PBEsol gives Bi2GeO5 [Cmc2_1, no. 36] a cell volume V of 461.1 Å³ and a number of atoms in the cell of 32.

r2SCAN gives YGaO3 [R3c, no. 161] a volume of the unit cell (hexagonal axes) of 335.9 Å³ and a number of atoms in the cell of 30.

PBEsol predicts that V3W6Cr2 [C2/m] has a volume of the unit cell (22 atoms) of 312.2 Å³ and a volume per atom of 14.19 Å³.

PET-OMAD-S (machine-learned potential) predicts that La2ScGe2 [Immm, no. 71] has a unit cell volume of 256.1 Å³ and a number of formula units Z of 2.

r2SCAN gives CaRu2Ga2C [P4/mmm, no. 123] a unit cell volume (6 atoms) of 92.82 Å³ and a volume per atom of 15.47 Å³.

r2SCAN predicts that AcCoH6 [R-3m] has a unit cell volume (hexagonal axes) of 222.2 Å³ and a number of formula units Z of 3.

r2SCAN+U gives Sr16AgNi15O48 [P1, no. 1] a unit cell volume (80 atoms) of 974.4 Å³.

r2SCAN predicts that Ni5Cu [P4/mmm, no. 123] has a unit cell volume of 64.06 Å³ and a number of formula units Z of 1.